1. hexagonal antiperovskite Ba3NSb: r2SCAN+rVV10 total spin moment per formula unit 0.00 μB
2. PF3 (Cmc21): r2SCAN+rVV10 total spin moment per formula unit 0.00 μB
3. Al2Co2FeTi (P3m1, No. 156): DFT-PBE total spin moment per formula unit 0.00 μB
4. B20 RuGe (P213): DFT-r2SCAN total spin moment per formula unit 0.00 μB
5. Tc2MnSi (Fm-3m): DFT-r2SCAN total spin moment per formula unit 0.00 μB
6. O32RuSn2TaZr12 (I-42m, No. 121): DFT-r2SCAN total spin moment per formula unit 0.00 μB
7. Cd3KNa2P3 (P63/mcm, No. 193): DFT-r2SCAN total spin moment per formula unit 0.00 μB
8. NpCl3 (P63/m): AM05+U (remark: other calculations of this phase find no net moment) total spin moment per formula unit 4.0 μB
9. Cs2HfSeTe2 (C2221, No. 20): DFT-r2SCAN total spin moment per formula unit 0.00 μB
10. TlLaMg2O5 (Cmcm): DFT-r2SCAN total spin moment per formula unit 0.00 μB
11. F6MgSn2 (Pa-3, No. 205): DFT-r2SCAN total spin moment per formula unit 0.00 μB
12. CoNiSi2Zr (I-4m2, No. 119): DFT-PBEsol (remark: other calculations of this phase find no net moment) total spin moment per formula unit 0.53 μB
13. S3SeSi4 (P-1, No. 2): r2SCAN+D4 total spin moment per formula unit 0.00 μB
14. MnSe6Ti2 (P-31m, No. 162): r2SCAN+rVV10 (remark: the magnetic order is undecided) total spin moment per formula unit 3.00 μB
15. AlIn4Ti5 (P4/mmm, No. 123): DFT-r2SCAN total spin moment per formula unit 0.00 μB
16. ErF5Mg (Immm, No. 71): DFT-r2SCAN (remark: 4f moments left out) total spin moment per formula unit 0.00 μB
17. MgRu2 (Fd-3m, No. 227): DFT-PBEsol (remark: another spin order may be lower) total spin moment per formula unit 0.86 μB
18. P2S6VZn (C2, No. 5): r2SCAN+rVV10 total spin moment per formula unit 0.00 μB
19. δ-Al3Ni2: DFT-r2SCAN total spin moment per formula unit 0.00 μB
20. O12Rb2Ta3U (R-3m, No. 166): DFT-r2SCAN total spin moment per formula unit 0.7 μB
21. FePt3Rh2 (P3m1, No. 156): DFT-PBEsol (remark: another spin order may be lower) total spin moment per formula unit 2.63 μB
22. KNa2NiO2 (I4/mmm, No. 139): DFT-r2SCAN (remark: the magnetic order is undecided) total spin moment per formula unit 0.00 μB
23. Co3Ge2Y (P6/mmm, No. 191): DFT-r2SCAN total spin moment per formula unit 0.00 μB
24. CoW (Pm-3m): DFT-HSE06 (remark: not the ground state) total spin moment per formula unit 2.45 μB
25. Cr2I6V (C2/m, No. 12): r2SCAN+U+rVV10 total spin moment per formula unit 11.00 μB
26. Cd2MnTe3 (P3m1, No. 156): DFT-r2SCAN total spin moment per formula unit 0.00 μB
27. ILiMg (Cmcm, No. 63): r2SCAN+rVV10 total spin moment per formula unit 0.00 μB
28. D023-Ga3Zr: vdW-DF-cx total spin moment per formula unit 0.00 μB
29. FeGe3Mn2 (Cmmm, No. 65): DFT-r2SCAN total spin moment per formula unit 6.13 μB
30. double perovskite CaFeO6Ti2: r2SCAN+U total spin moment per formula unit 4.0 μB
31. Co4Ga3Mn (Im-3m, No. 229): DFT-PBE total spin moment per formula unit 4.37 μB
32. Co2NiPd4Pt (Pm, No. 6): SOGGA11 (remark: another spin order may be lower) total spin moment per formula unit 5.98 μB